First-principles data

rhombohedral elemental antimony in R-3m was studied in DFT-LDA, where its unit cell volume (hexagonal axes) equals 85.17 Å³ and its number of atoms in the cell equals 3.